* V3O7(OH) [#11]: HSE06 calculated band gap 3.38 eV
* Li3Fe(O2)3 [#182]: HSE06 calculated least direct gap 2.40 eV, density 2.95 g/cm³
* CsRb(BF4)2 [R-3m]: r²SCAN energy above hull 4 meV/atom, cohesive energy 4.99 eV/atom, density 3.25 g/cm³
* MgLa2SnO6 [#148], +0.8% uniaxial strain along [0001]: r²SCAN mean transverse strain -0.162 %
* Sr2LaMoO6 [#14]: r²SCAN+U volume 14.9 Å³ per atom
* BaSr(CO3)2 [#15]: r²SCAN rms displacement along one axis at 298 K (Ba) 0.098 Å, rms displacement along one axis at 298 K (Sr) 0.092 Å, rms displacement along one axis at 298 K (C) 0.098 Å, rms displacement along one axis at 298 K (O) 0.124 Å
* Sr2Au5Zn2 [P4/mmm]: r²SCAN field gradient Vzz (Zn) -0.20 ×10²¹ V/m², field gradient's asymmetry (Zn) 0.00, quadrupole coupling size (Zn) 0.598 MHz, highest NQR line (Zn) 0.179 MHz
* Ba3NpS6 [#167]: r²SCAN+rVV10 mean Bader charge (Ba) 1.50 e, mean Bader charge (Np) 2.00 e, mean Bader charge (S) -1.08 e
* V2WMo [#216]: r²SCAN volume 14.5 Å³ per atom
* α-Ga(111)/inverse perovskite Ti3InN(110): r²SCAN+rVV10 work of separation 3.90 J/m², shortest distance across 2.69 Å, contact potential 0.886 eV
* V4Re3 [I4/mmm]: OFR2 (remark: doubtful: it includes the strain energy of another functional's geometry) formation energy -0.32 eV per atom
* Ti2NbAl9 [#139], Hf(Ti) defect, 1 in 8: PBEsol (remark: doubtful: it relaxed to a cell whose proportions differ from the given one's by over 8%) density of states within about 0.4 eV of the Fermi level 0.347 states/eV per atom
* SeIBr [#8]: r²SCAN+rVV10 volume 36.5 Å³ per atom
* epsilon-VO(PO4) [Cc], at 300 K: r²SCAN median speed (heat carriers along the best direction) 3.2 km/s, median lifetime (heat carriers along the best direction) 7.7 ps
* Ca2Pt2Al [C2/c], Al 2p core level, reference: aluminium, in space group 225: r²SCAN binding energy from the Fermi level 71.94 eV, binding energy shift -0.76 eV, initial state part of the shift -0.86 eV, screening part of the shift 0.10 eV
* CaLaPdPt [#38]: r²SCAN plasma frequency 4.01 eV, rms Fermi velocity 5.27 ×10⁵ m/s, resistivity times mean free path 16.8 ×10⁻¹⁶ Ω m², lowest plasma frequency 3.56 eV, highest plasma frequency 4.23 eV, resistivity times mean free path along best axis 14.7 ×10⁻¹⁶ Ω m²
* TiNi15Si4 [P4/mmm]: r²SCAN absorption of a small sphere in water (400 to 700 nm) 14 μm²/μm³, absorption of a small sphere in water (700 to 1350 nm) 2.4 μm²/μm³
* Tl2US2F2 [#12]: r²SCAN+rVV10 nearest neighbours (U–F) 2.10 Å, nearest neighbours (U–S) 2.70 Å, nearest neighbours (Tl–F) 2.80 Å
* CoRhGa2 [#123]: r²SCAN shear modulus 82.1 GPa, Young's modulus 216 GPa, Poisson ratio 0.31, density 9.88 g/cm³, hydrostatic bulk modulus 192 GPa, universal anisotropy index 0.41
* TiCrC [P-62m]: r²SCAN magnetic moment 0.43 μB per atom
* MgCd6SeTe6 [#160]: PBEsol formation energy -0.48 eV per atom
* ScTiAu4 [#123]: r²SCAN nearest neighbours (Au–Au) 2.79 Å, nearest neighbours (Ti–Au) 2.83 Å, nearest neighbours (Sc–Au) 2.86 Å
* Ti2Rh [I4/mmm], -1% uniaxial strain along [001]: HSE06 lowest optical phonon at the zone centre (negative if imaginary) 179.3 cm⁻¹
* Mn2O3F [#38]: r²SCAN+U formation energy -2.07 eV per atom
* SiBiTe3 [P-31m], sheet, 1 layer: HSE06+D3 electron effective mass 0.14 electron masses
* GdCuO3 [#167]: r²SCAN rms displacement along one axis at 298 K (Gd) 0.081 Å, rms displacement along one axis at 298 K (Cu) 0.057 Å, rms displacement along one axis at 298 K (O) 0.100 Å
* Li2PtI6 [R-3]: r²SCAN+rVV10 shifted to the HSE06 gap calculated onset above band gap 0.33 eV, onset of direct absorption at 10 per μm 2.17 eV, direct absorption at 589 nm 3.2 per μm, efficiency of an ideal solar cell 0.5 μm thick by direct absorption 16.8 %
* NaSrP [P-62m]: r²SCAN+rVV10 magnetic moment 0.00 μB per atom
* Y3Mg2RuIr2Zn [Amm2]: r²SCAN field gradient Vzz (Mg) -0.85 ×10²¹ V/m², field gradient's asymmetry (Mg) 0.09, quadrupole coupling size (Mg) 4.10 MHz, highest NQR line (Mg) 1.23 MHz, field gradient Vzz (Ru) 4.13 ×10²¹ V/m², field gradient's asymmetry (Ru) 0.52
* InAl3Te4 [#186], at 300 K: r²SCAN+rVV10 frequency below which heat is carried in 100 nm grains (50%) 61 cm-1, frequency below which heat is carried in 100 nm grains (90%) 92 cm-1
* SrCaTi2F10 [#5]: r²SCAN (remark: doubtful) electron effective mass 4.92 electron masses
* La3CuAl3Sn2 [P-62m]: r²SCAN unscreened plasma energy of free electrons 2.94 eV, least unscreened plasma energy over polarisations 2.60 eV, lowest plasmon 12.97 eV, sunlight absorbed by an opaque piece 44 %, daylight through a 10 nm film 19 %, width of hyperbolic range 0.00 eV